DFT results

Sc₆CN₂ (C2/m) (temperature: 1600) was studied in PET-MAD, by classical dynamics at 300 K, where its linear thermal expansivity at room temperature by molecular dynamics using a universal machine-learned force field equals 9.7 ×10⁻⁶ K⁻¹.
ordered MgSn₀.₅Si₀.₅N₂ (I4̄2m) (-1.5% strain applied along the [100] axis) was studied in HSE06 hybrid DFT, where its calculated bandgap energy equals 2.7 eV.
Within r2SCAN meta-GGA, Hf₂CoCu (P2₁/m) (remark: metallic, and in good metals electrons carry most of the heat) is found to have a ratio of bulk to shear moduli (K/G) of 3.15, a longitudinal wave velocity of 4.18 km/s, a transverse wave speed cT of 1.98 km/s, an average elastic wave velocity vm of 2.22 km/s, a characteristic Debye temperature Θ of 261 K and a κL,min of 0.71 W m⁻¹ K⁻¹.
Within r2SCAN meta-GGA, a substitutionally disordered alloy of Zn₂MoO₄(Se₀.₇Te₀.₃O₃) (P2₁) is found to have a mean nearest-neighbour Se–O distance of 1.72 angstrom and a mean nearest-neighbour Te–O distance of 1.89 angstrom.
Within r²SCAN with HSE06 band edges, Mg at the Na position (MgNa) in NaCuTiS₃ (Pnma) (at the allowed chemical potentials that minimize its formation energy) (remark: further charges may be stable) is found to have a charge-state +1 formation energy (EF at the VB maximum) of 0.10 eV.
Vanadium at the Nb position in a sheet of NbOBr₂ (niobium oxide dibromide) (substituted fraction x = 1/8) was studied in DFT (PBEsol), where its substitution energy E_sub equals 0.8 eV.
Within r²SCAN on a learned potential's paths, vacancy-mediated N self-diffusion in ordered Hf₀.₁₂₅Ti₀.₈₇₅N (Fm3̄m) (path: the easiest) is found to have an Em of 3.28 eV.
Within r²SCAN+rVV10, tetragonal HfH₂(101) deposited on tetragonal AgYTe₂(100) is found to have a shortest interatomic distance across the interface of 2.48 angstrom and an interface dipole potential step ΔV of -1.34 eV.
As measured, ZnSnP2 (I-42d) has a = 5.65, c = 11.3 Å (chalcopyrite, 298 K) and a density of 4.527 g/cm³ (chalcopyrite, X-ray). Within r2SCAN meta-GGA, chalcopyrite ZnSnP2 (I-42d) is found to have an a of 5.650 angstrom, a lattice parameter c of 11.33 angstrom, a density of 4.519 g/cm^3, a mean nearest-neighbour distance of 2.415 angstrom, a shortest bond length from Sn to its first coordination sphere of 2.521 angstrom and a longest Sn bond length in the first coordination shell of 2.521 angstrom.
Within r2SCAN meta-GGA, Pt₄CuAl₃ (I4/mmm) is found to have a CIELAB lightness L* of 76, an a* value of 6, a b* (CIELAB color) of 2 and a CIELAB chroma C* of 6.
Within r2SCAN meta-GGA, Na₂S₄O₆·2H₂O (C2) is found to have a powder SHG coefficient of 0.29 pm/V, a largest nonlinear optical coefficient d with fundamental and second harmonic polarised in the same direction of 0.48 pm/V and a Miller's delta of 0.081 pm/V.
CsBiMgI₆ (P312) was studied in r²SCAN+rVV10, where its minimum Mg–I interatomic distance equals 2.93 angstrom, its minimum Bi–I interatomic distance equals 3.08 angstrom and its minimum Cs–I interatomic distance equals 3.77 angstrom.
Within r²SCAN with HSE06 band edges, Sm at the La position (SmLa) in tetragonal lanthanum oxyfluoride (P4/nmm) is found to have a number of unpaired spins in the 0 charge state (4f electrons not counted) of 0.00 and a number of unpaired spins in the -1 charge state (4f electrons not counted) of 1.
Sn(SH)I (C2/m) was studied in r²SCAN+rVV10, where its magnitude of e²qQ/h at the I site equals 499 MHz and its highest-frequency I NQR line equals 146 MHz.
Within r²SCAN+rVV10, CdAlBiTe (Pmn21) is found to have a calculated bandgap energy of 0.5 eV.
IrPSe (Pmn2₁) (cell parameters taken from IrPTe) was studied in DFT-LDA, where its calculated bandgap energy equals 0.3 eV.
Ni₉CuSn₂ (P4/mmm) was studied in r2SCAN meta-GGA, where its magnetization M equals 0.2 Bohr magnetons per atom.
Within DD-RSH-CAM, Li at the Cd position (LiCd) in Mg₂CdTe₃ (Cc) (remark: further charges may be stable) is found to have a (+/-) defect level above the top of the valence band of 0.54 eV and a (+/-) defect level below the bottom of the conduction band of 2.76 eV.
Li2USeS2 (C2/m) was studied in r2SCAN meta-GGA, where its spin polarisation of the current equals 100 %.
Within a fit to the RPA's screening (on r²SCAN's bands), La(CN₂)F (Cmcm) is found to have a range-separation parameter of 1.41 Å⁻¹.
CrTi₃Sb₂(PO₄)₆ (P1) was studied in r²SCAN+U, where its elastic constant C44 equals 57.1 GPa, its elastic constant C55 equals 58.0 GPa, its elastic constant C66 equals 50.6 GPa, its elastic constant C14 equals -12.7 GPa, its elastic constant C15 equals -0.8 GPa and its elastic constant C16 equals -1.2 GPa.
Within r2SCAN meta-GGA, Ba₂Au₄GaSi₃ (P4̄m2) is found to have a 4p-projected electron count per Ga site in the occupied bands of 2.4, a barycentre of the filled part of the Ga 4p band referenced to the Fermi energy of -3.26 eV, a 3p-projected electron count per Si site in the occupied bands of 3.2 and a barycentre of the filled part of the Si 3p band referenced to the Fermi energy of -3.06 eV.
GaSiAsS (P3m1) (at 300 K) was studied in r²SCAN+rVV10, where its a-axis phonon thermal conductivity κph equals 46 W m⁻¹ K⁻¹, its lattice thermal conductivity along the b axis equals 46 W m⁻¹ K⁻¹ and its LTC along the c-axis equals 2.6 W m⁻¹ K⁻¹.
Within r²SCAN+rVV10, MnB12H12 (C2/m) is found to have a valence-band density-of-states effective mass of 7.5 m_e, a valence band effective density of states Nv at room temperature of 5.2e+20 per cm³ and an energy separation to the next valence band of the same spin of 0.00 eV.
Within DFT-LDA, the (0001) surface of C40 titanium disilicide (P6₂22) (t_film = 4.4 Å) is found to have an electronic DOS in a window of about ±0.2 eV centered on the Fermi energy of 0.750 states/eV per atom.
Within r2SCAN meta-GGA, LuBiC₃N₆ (R3) (-2% isotropic strain within the (0001) plane) is found to have a mean atomic volume of 16 Å³ per atom.
Within r2SCAN meta-GGA, NbW₄ (C2/m) is found to have a niobium 4d density of states at the Fermi energy per eV per niobium atom of 0.32 and a tungsten 5d density of states at the Fermi energy per eV per tungsten atom of 0.28.
Within r²SCAN+rVV10 with HSE06 band edges, a Cu(001) coating on WO₃(001) is found to have a Schottky barrier to the conduction band of 0.274 eV.
Within r²SCAN+rVV10, Sn₃Te₂Se (C2/c) is found to have a barycentre of the filled part of the Te 5p band referenced to the Fermi energy of -3.40 eV, a 4p-projected electron count per Se site in the occupied bands of 4.5 and a barycentre of the filled part of the Se 4p band referenced to the Fermi energy of -3.55 eV.
Within HSE06 with spin–orbit coupling, conduction electrons in Ba₃Ir₂H₁₂ (P3̄m1) is found to have a S at carrier concentration 1e+18 cm⁻³ and T = 600 K of -715 μV K⁻¹, a S at carrier concentration 1e+19 cm⁻³ and T = 600 K of -517 μV K⁻¹, a S at carrier concentration 1e+20 cm⁻³ and T = 600 K of -321 μV K⁻¹ and a S at carrier concentration 1e+21 cm⁻³ and T = 600 K of -132 μV K⁻¹.
Nb₃Mo (Fm3̄m) was studied in r2SCAN meta-GGA, where its spread of the SC gap Δ(k) over the FS (r2SCAN, incl. any SOC correction) equals 32 %, its clean-limit London penetration depth (r2SCAN, with any spin-orbit correction) equals 31 nm, its clean-limit coherence length (r2SCAN, with any SOC correction) equals 76 nm, its λ × mean-squared phonon energy from r2SCAN (SOC correction included, if any) equals 279 meV² and its logarithmic average phonon frequency ω_log in r2SCAN, including any spin-orbit correction equals 14.0 meV.
Within r²SCAN+D3(BJ), TiPt₂S₂Se₄ (P3m1) (-1% isotropic strain within the (0001) plane) is found to have a lowest ω_opt(Γ) (< 0 if imaginary) of 25.48 cm^-1.